DFT results

| crystal | symmetry | functional | result |
|---|---|---|---|
| PaSc2K3Te6 | C2/m, no. 12 | r2SCAN+rVV10 | band centre from the Fermi level (filled shells, Pa 5f) -1.08 eV; electrons per atom (filled shells, Te 5s) 1.7; band centre from the Fermi level (filled shells, Te 5s) -11.78 eV; electrons per atom (filled shells, Te 5p) 4.8; band centre from the Fermi level (filled shells, Te 5p) -3.39 eV |
| Nb3In2Se4S2 | P-6m2, no. 187 | r2SCAN+rVV10 | band centre from the Fermi level (filled shells, Se 4p) -3.12 eV; electrons per atom (filled shells, S 3p) 4.5; band centre from the Fermi level (filled shells, S 3p) -4.04 eV |
| Sc4C2SbTe | P-6m2, no. 187 | DFT (r2SCAN) | band centre from the Fermi level (filled shells, Sb 5p) -3.01 eV; electrons per atom (filled shells, Te 5s) 1.7; band centre from the Fermi level (filled shells, Te 5s) -11.93 eV; electrons per atom (filled shells, Te 5p) 4.6; band centre from the Fermi level (filled shells, Te 5p) -3.57 eV |
| PbV4Se8 | C2/m | DFT (r2SCAN) | band centre from the Fermi level (filled shells, Se 4p) -2.99 eV |
| CuHfBaAs3 | Cmcm, no. 63 | DFT (r2SCAN) | band centre from the Fermi level (filled shells, As 4s) -10.78 eV; electrons per atom (filled shells, As 4p) 4.1; band centre from the Fermi level (filled shells, As 4p) -2.80 eV |
| Ba3Ga2Sb4 | C2/m | r2SCAN+rVV10 | band centre from the Fermi level (filled shells, Sb 5s) -8.85 eV; electrons per atom (filled shells, Sb 5p) 4.1; band centre from the Fermi level (filled shells, Sb 5p) -2.07 eV |
| Dy3PbC | Pm-3m | DFT (r2SCAN) | band centre from the Fermi level (filled shells, C 2p) -2.58 eV |
| Ag4Sb3Te8 | C2/m, no. 12 | r2SCAN+rVV10 | band centre from the Fermi level (filled shells, Te 5s) -11.24 eV; electrons per atom (filled shells, Te 5p) 4.4; band centre from the Fermi level (filled shells, Te 5p) -2.77 eV |